Simulation summary

Formula & Space group & Functional & Result \\
\hline
AgBaBiSr & F$\bar{4}$3m & r²SCAN+rVV10 & average self-force constant of Ba 56 N/m; average self-force constant of Sr 42 N/m; average self-force constant of Ag 16 N/m; average self-force constant of Bi 59 N/m \\
O$_{9}$P$_{3}$Zn & Cc & r2SCAN & average self-force constant of Zn 123 N/m; average self-force constant of P 834 N/m; average self-force constant of O 359 N/m \\
MnO$_{6}$Si$_{2}$Zn & C2/c & r²SCAN+U & average self-force constant of Zn 199 N/m; average self-force constant of Mn 148 N/m; average self-force constant of Si 726 N/m; average self-force constant of O 325 N/m \\
La2Cu(SeO3)4 & P21/c & r2SCAN & average self-force constant of La 163 N/m; average self-force constant of Cu 242 N/m; average self-force constant of Se 544 N/m; average self-force constant of O 225 N/m \\
F$_{6}$GeZn & P$\bar{3}$1c & r2SCAN & average self-force constant of Zn 162 N/m; average self-force constant of Ge 586 N/m; average self-force constant of F 162 N/m \\
SbSe$_{3}$Y & P2$_{1}$/m & r²SCAN+rVV10 & average self-force constant of Y 116 N/m; average self-force constant of Sb 108 N/m; average self-force constant of Se 87 N/m \\
La3Au3Sb4 & I-43d & r²SCAN+rVV10 & average self-force constant of La 102 N/m; average self-force constant of Au 87 N/m; average self-force constant of Sb 101 N/m \\
Na6MnTe4 & P63mc & r²SCAN+rVV10 & average self-force constant of Na 27 N/m; average self-force constant of Mn 94 N/m; average self-force constant of Te 66 N/m \\
Ag$_{3}$S$_{3}$Y & R$\bar{3}$ & r2SCAN & average self-force constant of Ag 42 N/m; average self-force constant of Y 110 N/m; average self-force constant of S 99 N/m \\
Ca2TiO4 & Pnma & r2SCAN & average self-force constant of Ca 139 N/m; average self-force constant of Ti 589 N/m; average self-force constant of O 197 N/m \\
C$_{6}$CoDyN$_{6}$ & P6$_{3}$/mmc & r2SCAN & average self-force constant of Dy 257 N/m; average self-force constant of Co 616 N/m; average self-force constant of C 760 N/m; average self-force constant of N 672 N/m \\
Ca$_{5}$FeO$_{6}$ & C2/m & r²SCAN+U & average self-force constant of Ca 160 N/m; average self-force constant of Fe 96 N/m; average self-force constant of O 126 N/m \\